Simulation summary

r2SCAN predicts that TaBe2 [Fd-3m] has a volume of the conventional unit cell (Z = 8) of 275.3 Å³.